According to DFT (r2SCAN), double perovskite OsYBa$_{2}$O$_{6}$ has an isochoric heat capacity (50 K) of 49 J/(mol K), an isochoric heat capacity (100 K) of 108 J/(mol K), an isochoric heat capacity (200 K) of 174 J/(mol K), an isochoric heat capacity (298 K) of 205 J/(mol K), an isochoric heat capacity (600 K) of 236 J/(mol K) and an isochoric heat capacity (1000 K) of 244 J/(mol K).
At the DFT (r2SCAN) level, Heusler SnNbCo$_{2}$ shows an isochoric heat capacity (50 K) of 22.0 J/(mol K), an isochoric heat capacity (100 K) of 61.2 J/(mol K), an isochoric heat capacity (200 K) of 87.2 J/(mol K), an isochoric heat capacity (298 K) of 94.0 J/(mol K), an isochoric heat capacity (600 K) of 98.4 J/(mol K) and an isochoric heat capacity (1000 K) of 99.2 J/(mol K).
At the DFT (r2SCAN) level, MnC4N6 (space group P42/mnm) shows an isochoric heat capacity (50 K) of 48 J/(mol K), an isochoric heat capacity (100 K) of 97 J/(mol K), an isochoric heat capacity (200 K) of 146 J/(mol K), an isochoric heat capacity (298 K) of 176 J/(mol K), an isochoric heat capacity (600 K) of 219 J/(mol K) and an isochoric heat capacity (1000 K) of 244 J/(mol K).
According to r2SCAN+rVV10, CaCl2-type calcium bromide (CaBr2) has an isochoric heat capacity (50 K) of 36.0 J/(mol K), an isochoric heat capacity (100 K) of 57.3 J/(mol K), an isochoric heat capacity (200 K) of 69.3 J/(mol K), an isochoric heat capacity (298 K) of 72.3 J/(mol K), an isochoric heat capacity (600 K) of 74.1 J/(mol K) and an isochoric heat capacity (1000 K) of 74.7 J/(mol K). As measured, CaBr2 (Pnnm) has a heat capacity of 75.04 J/(mol K) (single crystal, 298 K).
At the DFT (r2SCAN) level, K$_{2}$Se$_{2}$O$_{7}$ (space group C2/c) shows an isochoric heat capacity (50 K) of 67 J/(mol K), an isochoric heat capacity (100 K) of 122 J/(mol K), an isochoric heat capacity (200 K) of 179 J/(mol K), an isochoric heat capacity (298 K) of 210 J/(mol K), an isochoric heat capacity (600 K) of 251 J/(mol K) and an isochoric heat capacity (1000 K) of 265 J/(mol K).
At the DFT (r2SCAN) level, iron aluminum silicide (Fe$_{4}$Al$_{3}$Si) (space group P4/mmm) shows an isochoric heat capacity (50 K) of 18.4 J/(mol K), an isochoric heat capacity (100 K) of 73.6 J/(mol K), an isochoric heat capacity (200 K) of 144.8 J/(mol K), an isochoric heat capacity (298 K) of 171.2 J/(mol K), an isochoric heat capacity (600 K) of 192.0 J/(mol K) and an isochoric heat capacity (1000 K) of 196.8 J/(mol K).
According to DFT (r2SCAN), inverse Heusler CoFe$_{2}$Ge has an isochoric heat capacity (50 K) of 15.2 J/(mol K), an isochoric heat capacity (100 K) of 50.8 J/(mol K), an isochoric heat capacity (200 K) of 82.4 J/(mol K), an isochoric heat capacity (298 K) of 91.2 J/(mol K), an isochoric heat capacity (600 K) of 97.6 J/(mol K) and an isochoric heat capacity (1000 K) of 98.8 J/(mol K).
At the DFT (r2SCAN) level, double perovskite RuLa$_{2}$LiO$_{6}$ shows an isochoric heat capacity (50 K) of 34 J/(mol K), an isochoric heat capacity (100 K) of 86 J/(mol K), an isochoric heat capacity (200 K) of 162 J/(mol K), an isochoric heat capacity (298 K) of 199 J/(mol K), an isochoric heat capacity (600 K) of 234 J/(mol K) and an isochoric heat capacity (1000 K) of 244 J/(mol K).
At the DFT (r2SCAN) level, potassium manganese chromium oxide (K$_{3}$MnCrO$_{8}$) (space group R3m) shows an isochoric heat capacity (50 K) of 84 J/(mol K), an isochoric heat capacity (100 K) of 150 J/(mol K), an isochoric heat capacity (200 K) of 212 J/(mol K), an isochoric heat capacity (298 K) of 247 J/(mol K), an isochoric heat capacity (600 K) of 295 J/(mol K) and an isochoric heat capacity (1000 K) of 312 J/(mol K).
At the DFT (r2SCAN) level, RuBa$_{2}$O$_{2}$Se$_{2}$ (space group C2/m) shows an isochoric heat capacity (50 K) of 54.6 J/(mol K), an isochoric heat capacity (100 K) of 105.0 J/(mol K), an isochoric heat capacity (200 K) of 143.5 J/(mol K), an isochoric heat capacity (298 K) of 157.5 J/(mol K), an isochoric heat capacity (600 K) of 169.4 J/(mol K) and an isochoric heat capacity (1000 K) of 172.9 J/(mol K).
At the DFT (r2SCAN) level, delta-aluminium hydroxide (Al(OH)3) shows an isochoric heat capacity (50 K) of 2.8 J/(mol K), an isochoric heat capacity (100 K) of 18.2 J/(mol K), an isochoric heat capacity (200 K) of 55.3 J/(mol K), an isochoric heat capacity (298 K) of 82.6 J/(mol K), an isochoric heat capacity (600 K) of 122.5 J/(mol K) and an isochoric heat capacity (1000 K) of 142.8 J/(mol K). In the lab, Al(OH)3 (hydrargillite, P21/c) shows a heat capacity of 93.08 J/(mol K).
According to DFT (r2SCAN), RhNbO4 (space group I41md) has an isochoric heat capacity (50 K) of 11.4 J/(mol K), an isochoric heat capacity (100 K) of 39.0 J/(mol K), an isochoric heat capacity (200 K) of 84.0 J/(mol K), an isochoric heat capacity (298 K) of 109.8 J/(mol K), an isochoric heat capacity (600 K) of 136.8 J/(mol K) and an isochoric heat capacity (1000 K) of 144.6 J/(mol K).
At the DFT (r2SCAN) level, Ba2ZnMoO6 (space group Fm-3m) shows an isochoric heat capacity (50 K) of 44 J/(mol K), an isochoric heat capacity (100 K) of 103 J/(mol K), an isochoric heat capacity (200 K) of 172 J/(mol K), an isochoric heat capacity (298 K) of 204 J/(mol K), an isochoric heat capacity (600 K) of 236 J/(mol K) and an isochoric heat capacity (1000 K) of 244 J/(mol K).
At the r2SCAN+U level, strontium indium molybdenum oxide (Sr$_{2}$InMoO$_{6}$) (space group P2$_{1}$/c) shows an isochoric heat capacity (50 K) of 38 J/(mol K), an isochoric heat capacity (100 K) of 98 J/(mol K), an isochoric heat capacity (200 K) of 170 J/(mol K), an isochoric heat capacity (298 K) of 203 J/(mol K), an isochoric heat capacity (600 K) of 235 J/(mol K) and an isochoric heat capacity (1000 K) of 244 J/(mol K).
According to DFT (r2SCAN), beryllium indium sulfide (BeIn$_{2}$S$_{4}$) (space group I-42m) has an isochoric heat capacity (50 K) of 41.3 J/(mol K), an isochoric heat capacity (100 K) of 81.2 J/(mol K), an isochoric heat capacity (200 K) of 130.9 J/(mol K), an isochoric heat capacity (298 K) of 150.5 J/(mol K), an isochoric heat capacity (600 K) of 168.0 J/(mol K) and an isochoric heat capacity (1000 K) of 172.2 J/(mol K).
At the r2SCAN+U level, 4H-BaMnO3 (space group P63/mmc) shows an isochoric heat capacity (50 K) of 15.5 J/(mol K), an isochoric heat capacity (100 K) of 40.0 J/(mol K), an isochoric heat capacity (200 K) of 78.5 J/(mol K), an isochoric heat capacity (298 K) of 98.0 J/(mol K), an isochoric heat capacity (600 K) of 117.0 J/(mol K) and an isochoric heat capacity (1000 K) of 121.5 J/(mol K).
According to r2SCAN+rVV10, NaSbF$_{4}$ (sodium tetrafluoroantimonate) (space group P2$_{1}$/c) has an isochoric heat capacity (50 K) of 36.0 J/(mol K), an isochoric heat capacity (100 K) of 73.2 J/(mol K), an isochoric heat capacity (200 K) of 114.0 J/(mol K), an isochoric heat capacity (298 K) of 130.2 J/(mol K), an isochoric heat capacity (600 K) of 144.0 J/(mol K) and an isochoric heat capacity (1000 K) of 147.6 J/(mol K).
According to r2SCAN+rVV10, vanadium telluride (V$_{3}$Te$_{2}$) (space group I4/mmm) has an isochoric heat capacity (50 K) of 38.0 J/(mol K), an isochoric heat capacity (100 K) of 81.5 J/(mol K), an isochoric heat capacity (200 K) of 110.5 J/(mol K), an isochoric heat capacity (298 K) of 118.0 J/(mol K), an isochoric heat capacity (600 K) of 123.0 J/(mol K) and an isochoric heat capacity (1000 K) of 124.0 J/(mol K).
At the DFT (r2SCAN) level, Lu15ScO24 (space group C2) shows an isochoric heat capacity (50 K) of 144 J/(mol K), an isochoric heat capacity (100 K) of 352 J/(mol K), an isochoric heat capacity (200 K) of 652 J/(mol K), an isochoric heat capacity (298 K) of 800 J/(mol K), an isochoric heat capacity (600 K) of 940 J/(mol K) and an isochoric heat capacity (1000 K) of 976 J/(mol K).
At the DFT (r2SCAN) level, ScB$_{2}$C$_{2}$ (space group Pbam) shows an isochoric heat capacity (50 K) of 2.5 J/(mol K), an isochoric heat capacity (100 K) of 15.5 J/(mol K), an isochoric heat capacity (200 K) of 43.5 J/(mol K), an isochoric heat capacity (298 K) of 65.5 J/(mol K), an isochoric heat capacity (600 K) of 100.5 J/(mol K) and an isochoric heat capacity (1000 K) of 114.5 J/(mol K).
At the r2SCAN+U level, yttrium molybdenum oxide (Y$_{2}$MoO$_{5}$) (space group Pnma) shows an isochoric heat capacity (50 K) of 14.4 J/(mol K), an isochoric heat capacity (100 K) of 54.4 J/(mol K), an isochoric heat capacity (200 K) of 121.6 J/(mol K), an isochoric heat capacity (298 K) of 155.2 J/(mol K), an isochoric heat capacity (600 K) of 186.4 J/(mol K) and an isochoric heat capacity (1000 K) of 194.4 J/(mol K).
At the r2SCAN+rVV10 level, magnesium manganese selenide (Mg$_{4}$MnSe$_{5}$) (space group I-4) shows an isochoric heat capacity (50 K) of 74 J/(mol K), an isochoric heat capacity (100 K) of 145 J/(mol K), an isochoric heat capacity (200 K) of 210 J/(mol K), an isochoric heat capacity (298 K) of 230 J/(mol K), an isochoric heat capacity (600 K) of 244 J/(mol K) and an isochoric heat capacity (1000 K) of 248 J/(mol K).
According to r2SCAN+U, magnesium chromium tungsten oxide (Mg$_{2}$CrWO$_{6}$) (space group P1) has an isochoric heat capacity (50 K) of 14 J/(mol K), an isochoric heat capacity (100 K) of 56 J/(mol K), an isochoric heat capacity (200 K) of 138 J/(mol K), an isochoric heat capacity (298 K) of 184 J/(mol K), an isochoric heat capacity (600 K) of 229 J/(mol K) and an isochoric heat capacity (1000 K) of 242 J/(mol K).
According to r2SCAN+U, MnGeO4 (space group Cmmm) has an isochoric heat capacity (50 K) of 4.8 J/(mol K), an isochoric heat capacity (100 K) of 27.0 J/(mol K), an isochoric heat capacity (200 K) of 73.2 J/(mol K), an isochoric heat capacity (298 K) of 102.0 J/(mol K), an isochoric heat capacity (600 K) of 134.4 J/(mol K) and an isochoric heat capacity (1000 K) of 144.0 J/(mol K).
At the DFT (r2SCAN) level, calcium copper magnesium oxide (CaCuMg$_{30}$O$_{32}$) (space group P4/mmm) shows an isochoric heat capacity (50 K) of 32 J/(mol K), an isochoric heat capacity (100 K) of 275 J/(mol K), an isochoric heat capacity (200 K) of 870 J/(mol K), an isochoric heat capacity (298 K) of 1184 J/(mol K), an isochoric heat capacity (600 K) of 1478 J/(mol K) and an isochoric heat capacity (1000 K) of 1549 J/(mol K).
At the DFT (r2SCAN) level, Ba10(PO4)6S (space group P-3) shows an isochoric heat capacity (50 K) of 226 J/(mol K), an isochoric heat capacity (100 K) of 430 J/(mol K), an isochoric heat capacity (200 K) of 627 J/(mol K), an isochoric heat capacity (298 K) of 746 J/(mol K), an isochoric heat capacity (600 K) of 914 J/(mol K) and an isochoric heat capacity (1000 K) of 980 J/(mol K).
At the DFT (r2SCAN) level, copper iron chromium selenide (CuFeCr$_{4}$Se$_{8}$) (space group F-43m) shows an isochoric heat capacity (50 K) of 87 J/(mol K), an isochoric heat capacity (100 K) of 211 J/(mol K), an isochoric heat capacity (200 K) of 302 J/(mol K), an isochoric heat capacity (298 K) of 326 J/(mol K), an isochoric heat capacity (600 K) of 343 J/(mol K) and an isochoric heat capacity (1000 K) of 347 J/(mol K).
According to r2SCAN+rVV10, BiCa$_{2}$Ba$_{2}$PO (space group I4mm) has an isochoric heat capacity (50 K) of 65.1 J/(mol K), an isochoric heat capacity (100 K) of 116.9 J/(mol K), an isochoric heat capacity (200 K) of 154.0 J/(mol K), an isochoric heat capacity (298 K) of 164.5 J/(mol K), an isochoric heat capacity (600 K) of 172.2 J/(mol K) and an isochoric heat capacity (1000 K) of 173.6 J/(mol K).
At the r2SCAN+rVV10 level, bismuth magnesium fluoride (Bi$_{2}$MgF$_{12}$) (space group P-1) shows an isochoric heat capacity (50 K) of 75 J/(mol K), an isochoric heat capacity (100 K) of 165 J/(mol K), an isochoric heat capacity (200 K) of 264 J/(mol K), an isochoric heat capacity (298 K) of 310 J/(mol K), an isochoric heat capacity (600 K) of 356 J/(mol K) and an isochoric heat capacity (1000 K) of 368 J/(mol K).
According to DFT (r2SCAN), calcium titanium oxide (Ca$_{6}$TiO$_{8}$) (space group Fm-3m) has an isochoric heat capacity (50 K) of 24 J/(mol K), an isochoric heat capacity (100 K) of 108 J/(mol K), an isochoric heat capacity (200 K) of 243 J/(mol K), an isochoric heat capacity (298 K) of 303 J/(mol K), an isochoric heat capacity (600 K) of 354 J/(mol K) and an isochoric heat capacity (1000 K) of 366 J/(mol K).
At the DFT (r2SCAN) level, lanthanum indium oxide (La$_{3}$InO$_{6}$) (space group Cmc2$_{1}$) shows an isochoric heat capacity (50 K) of 45 J/(mol K), an isochoric heat capacity (100 K) of 106 J/(mol K), an isochoric heat capacity (200 K) of 180 J/(mol K), an isochoric heat capacity (298 K) of 211 J/(mol K), an isochoric heat capacity (600 K) of 238 J/(mol K) and an isochoric heat capacity (1000 K) of 245 J/(mol K).
At the DFT (r2SCAN) level, barium manganese germanide (BaMnGe) (space group P4/nmm) shows an isochoric heat capacity (50 K) of 32.1 J/(mol K), an isochoric heat capacity (100 K) of 57.0 J/(mol K), an isochoric heat capacity (200 K) of 69.6 J/(mol K), an isochoric heat capacity (298 K) of 72.3 J/(mol K), an isochoric heat capacity (600 K) of 74.1 J/(mol K) and an isochoric heat capacity (1000 K) of 74.7 J/(mol K).